DFT results

When MgZrIn2 intermetallic [I4/mmm] is calculated with DFT (r2SCAN), the optical dielectric constant (real part, 633 nm) is 2.4 and the Im(ε) at 633 nm is 24. We ran r2SCAN+rVV10 on cesium erbium oxide (CsErO2) [Pbca] and found that its bulk modulus K is 42 GPa. When manganese iridium bromide (MnIrBr6) [P-31m] is calculated with r2SCAN+U+rVV10, the electric field gradient asymmetry η at the manganese nucleus is 0.00, the EFG tensor eigenvalue Vzz for Br is 37.7 ×10²¹ V/m² and the electric field gradient asymmetry η at the bromine nucleus is 0.81. When CsCl-type NiAl is calculated with HSE03, the DOS within ~0.2 eV of EF is 0.308 states/eV per atom and the mean carrier speed at the Fermi energy is 9.887 10⁵ m/s. We ran phonons alone in r2SCAN, at 300 K on half-Heusler MgCuSb and found that its electronic mean free path ℓ at T = 300 K is 27.4 nm. When RbLi2SbBr6 [R-3] (+1.6% biaxial strain in (0001), no Poisson relaxation) is calculated with DFT (r2SCAN), the lowest ω_opt(Γ) (< 0 if imaginary) is 38.47 1/cm. We ran r2SCAN+rVV10 on the interface between Ni(111) and monoclinic tungsten trioxide-structured WO3(010) and found that its interfacial spacing d is 1.33 Å. When CsFe(HPO4)F2 [C222_1] is calculated with r2SCAN+U, the hull distance is 0.0 meV/atom and the mass density is 3.75 g/cc. We ran DFT (r2SCAN) on Y4O4S3 [Amm2] and found that its elastic stiffness constant C11 is 195 GPa, its elastic stiffness constant C12 is 59.9 GPa, its elastic stiffness constant C13 is 55.9 GPa, its elastic stiffness constant C22 is 217 GPa, its elastic stiffness constant C23 is 61.4 GPa and its elastic stiffness constant C33 is 160 GPa. When ZrFe4Ga intermetallic [F-43m] is calculated with DFT (r2SCAN), the mass density is 7.74 g/cc. We ran hybrid DFT (HSE06) on Sr5(AsO4)3F [P63/m] and found that its optical dielectric constant is 2.77, its optical index n is 1.66, its birefringence Δn is 0.004, its normal-incidence reflectivity from ε∞ is 0.062 and its electronic polarizability is 28.5 Å³ per formula unit. When Co on Zn's site in AgZnPS4 [Pna21] is calculated with r2SCAN with HSE06 band edges (remark: further charges may be stable), the ZPL (h⁺ capture at q = -1) is 2.11 eV, the structural relaxation energy after a defect of charge -1 captures a hole is 0.25 eV, the mean phonon energy Eph for capture of a hole by the -1 charge state is 35 meV, the lower limit on the Huang–Rhys factor for hole capture by a center of charge -1 is 7.3, the ΔEb (classical, nonradiative hole capture, q = -1) is 3.44 eV and the Eem (radiative h⁺ capture, initial charge -1) is 1.86 eV. When GaTe [R3m] is calculated with r2SCAN and r2SCAN+rVV10, the optical dielectric constant is 8.56, the ε_ion is 1.68, the optical index n is 2.93, the birefringence Δn is 0.400, the normal-incidence reflectivity from ε∞ is 0.241 and the electronic polarizability is 10.4 Å³ per formula unit. Measurements on GaTe (C2/m) find an electronic permittivity of 6.2. When Cu3InSe4 [I-42m] is calculated with DFT (r2SCAN), the unscreened Drude plasma frequency ħω_p is 3.58 eV, the lowest bare plasma energy over all polarisations is 3.44 eV, the lowest plasmon energy is 1.87 eV, the photon-energy span of the clear window above the plasmon is 0.41 eV, the solar absorptance of an opaque sample is 54 % and the T_vis of a 10 nm film is 85 %. We ran DFT (r2SCAN) on calcium lanthanum iridium oxide (CaLa2IrO6) [P2_1/m] (remark: the magnetic order is undecided) and found that its maximum on-site magnetic moment is 0.46 μ_B, its magnetic polarization J is 0.00 T, its magnitude of the spin polarization at the Fermi level is 0.00 % and its energy gain of the FM state over the most stable alternative spin configuration is -2 meV per magnetic atom. When potassium titanium nitride (KTi4N5) [R-3m] is calculated with DFT (r2SCAN), the calculated bandgap is 0.0 eV. When Rb2Al2Sb2O7 [P-3m1] is calculated with r2SCAN shifted to the HSE06 gap, the static refractive index n(0) is 1.76, the optical dielectric constant is 3.08, the refractive index at a wavelength of 589 nm is 1.80, the optical birefringence (λ → ∞) is 0.059, the Δn at 589 nm is 0.072 and the Abbe number is 27. When Ti4C2AsSe [P-6m2] is calculated with PBEsol+DMFT, the largest long-lived d-shell local moment in the paramagnetic state is 0.084 μ_B, the largest instantaneous d-shell moment m_inst is 1.558 μ_B and the quasiparticle mass enhancement is 1.114. When WMoTe4 [P-6m2] is calculated with G0W0 with spin-orbit coupling, the calculated bandgap is 0.9 eV. We ran DFT (r2SCAN) on Y3Mg4Pt4 intermetallic [Immm] and found that its density of states at the Fermi level is 0.46 per eV per atom. We ran DFT (r2SCAN) on MgIn12Sn6 intermetallic [R-3] and found that its number of 5p electrons per tin atom in filled states is 2.5 and its DOS-weighted average of E − EF over occupied Sn 5p states is -2.92 eV. When Ca2Mg3Au4 intermetallic [P2_1/c] is calculated with DFT (r2SCAN), the PDOS(EF) of calcium 3d orbitals per eV per atom of Ca is 0.40 and the PDOS(EF) of gold 5d orbitals per eV per atom of Au is 0.040. We ran r2SCAN+U on manganese chromium niobium oxide (MnCr2NbO8) [Cmmm] and found that its hull distance is 37 meV/atom and its mass density is 5.19 g/cc. When barium yttrium nickel oxide (BaYNiO4) [I4mm] is calculated with DFT (r2SCAN), the θCW is 694 K. We ran r2SCAN with HSE06 band edges on vanadium at the zinc position in lanthanum zinc palladium oxide (La2ZnPdO6) [P2_1/c] (chemical potentials set by the host's decomposition products) (remark: further charges may be stable) and found that its formation energy at the VBM for charge state +1 is 0.64 eV. When copper gold antimonide (CuAu6Sb) [P4/mmm] is calculated with DFT (r2SCAN), the R at λ = 450 nm is 58 %, the R at λ = 550 nm is 66 %, the R at λ = 633 nm is 70 % and the R at λ = 650 nm is 72 %. When Li2Cu2ZrSe4 [C2/m] is calculated with hybrid DFT (HSE06), the calculated bandgap is 0.6 eV. When magnesium manganese chromium oxide (MgMn3CrO8) [Cm] is calculated with r2SCAN+U, the m* of holes at 21° from the normal to (001) is 1.2 m₀ and the hole effective mass along the b axis is 4.6 m₀. When barium indium chromium fluoride (BaInCrF6) [P3m1] is calculated with r2SCAN+U, the magnetic polarization J is 0.26 T. We ran DFT (r2SCAN) on palladium aluminum phosphide (Pd5AlP) [P4/mmm] and found that its elastic stiffness constant C11 is 257 GPa, its elastic stiffness constant C12 is 174 GPa, its elastic stiffness constant C13 is 130 GPa, its elastic stiffness constant C33 is 288 GPa, its elastic stiffness constant C44 is 69.4 GPa and its elastic stiffness constant C66 is 112 GPa. When Rb4SiS4 [P4_2/nmc] is calculated with r2SCAN+rVV10, the number of 4p electrons per rubidium atom in filled states is 6.0, the VBM-referenced center of mass of the occupied Rb 4p partial DOS is -10.34 eV, the number of 3p electrons per silicon atom in filled states is 2.3, the number of 3p electrons per sulfur atom in filled states is 5.1 and the VBM-referenced center of mass of the occupied S 3p partial DOS is -1.28 eV. When C4H3Cl2NS [P21/c] is calculated with r2SCAN+rVV10, the hull distance is 292 meV/atom, the cohesive energy is 4.45 eV atom⁻¹ and the mass density is 1.81 g/cc.